1. TlBiF₄ (P2₁/m, #11): HSE06 with spin-orbit coupling conduction-band-edge spin splitting calculated with HSE06 0.000 meV, Eg (HSE06+SOC) 4.57 eV, spin splitting at the top of the valence band with the HSE06 hybrid functional 0.000 meV, Rashba spin-orbit coupling parameter at the bottom of the conduction band in HSE06 0.00 eV Å, HSE06 valence-band-edge Rashba constant 0.00 eV Å, direct–fundamental bandgap difference ΔEg in HSE06 with SOC 0.07 eV
2. ScO(OH) (scandium oxyhydroxide) (Cmc2₁, #36): HSE06 with spin-orbit coupling conduction-band-edge spin splitting calculated with HSE06 0.000 meV, Eg (HSE06+SOC) 6.34 eV, spin splitting at the top of the valence band with the HSE06 hybrid functional 0.000 meV, Rashba spin-orbit coupling parameter at the bottom of the conduction band in HSE06 0.00 eV Å, HSE06 valence-band-edge Rashba constant 0.00 eV Å, direct–fundamental bandgap difference ΔEg in HSE06 with SOC 0.00 eV
3. PbBi₆Te₁₀ (R3̄m, #166): HSE06 with spin-orbit coupling conduction-band-edge spin splitting calculated with HSE06 0.000 meV, Eg (HSE06+SOC) 0.21 eV, spin splitting at the top of the valence band with the HSE06 hybrid functional 0.000 meV, Rashba spin-orbit coupling parameter at the bottom of the conduction band in HSE06 0.00 eV Å, HSE06 valence-band-edge Rashba constant 0.00 eV Å, direct–fundamental bandgap difference ΔEg in HSE06 with SOC 0.02 eV
4. HTeO2Cl (P212121): HSE06 with spin-orbit coupling conduction-band-edge spin splitting calculated with HSE06 89 meV, Eg (HSE06+SOC) 4.12 eV, spin splitting at the top of the valence band with the HSE06 hybrid functional 17 meV, direct–fundamental bandgap difference ΔEg in HSE06 with SOC 0.14 eV, HSE06 VBM valley splitting 0.000 meV